## 3C-SiC in F4̄3m, cubic, interstitial Cu atom (Cuᵢ)
r2SCAN with HSE06 band edges results
transition level below conduction band (+1/0): 0.04 eV

## ferroelectric orthorhombic HfO₂, interstitial Ni atom (Niᵢ)
r2SCAN with HSE06 band edges results
remark: further charges may be stable
transition level below conduction band (+4/+3): 5.42 eV
transition level above valence band (+3/+2): 1.07 eV
transition level below conduction band (+3/+2): 5.02 eV
transition level above valence band (+2/+1): 2.61 eV
transition level below conduction band (+2/+1): 3.48 eV

## Wadsley–Roth Nb₉O₂₁(PO₄) in I4̄, tetragonal, vacancy on the Nb sublattice (VNb), on the 8g position, fractional coordinates 0.11, 0.67, -0.0
r2SCAN with HSE06 band edges results
remark: By its imaginary polar vibration the perfect crystal would distort at 0 K, and these numbers are for the undistorted form
transition level below conduction band (+1/0): 2.45 eV
transition level above valence band (0/-1): 1.60 eV
transition level below conduction band (0/-1): 2.08 eV
transition level above valence band (-1/-5): 2.04 eV
transition level below conduction band (-1/-5): 1.65 eV

## Te₂SO₇ in Pmn2₁, orthorhombic, interstitial O (Oᵢ)
r2SCAN+rVV10 with HSE06 band edges results
remark: The perfect crystal gains by a distortion that a defect or a carrier set off in another calculation, so it is probably unstable at 0 K, and these numbers are for the undistorted form
transition level below conduction band (+2/+1): 3.79 eV
transition level above valence band (+1/0): 1.09 eV
transition level below conduction band (+1/0): 3.36 eV
transition level above valence band (0/-2): 1.67 eV
transition level below conduction band (0/-2): 2.78 eV

## Ba₅SrO₆ (barium strontium oxide) in C2/m, monoclinic, interstitial Sr (Srᵢ)
r2SCAN with HSE06 band edges results
remark: further charges may be stable
transition level below conduction band (+2/+1): 0.01 eV
transition level above valence band (+1/0): 3.48 eV
transition level below conduction band (+1/0): 0.00 eV

## PbUO₄ (lead uranium oxide) in Pbcm, orthorhombic, vacancy on the Pb sublattice (VPb)
r2SCAN with HSE06 band edges results
remark: further charges may be stable
transition level below conduction band (+2/0): 2.94 eV
transition level above valence band (0/-2): 0.41 eV
transition level below conduction band (0/-2): 2.73 eV

## CuNbO3 in P21/c, Ho on Cu's site
HSE06 results
remark: further charges may be stable; 4f levels left out
transition level below conduction band (+2/+1): 0.04 eV
transition level above valence band (+1/0): 1.82 eV
transition level below conduction band (+1/0): 0.00 eV

## double perovskite Ba₂YSbO₆, vacancy on the Y sublattice (VY)
r2SCAN with HSE06 band edges results
transition level below conduction band (-2/-3): 4.46 eV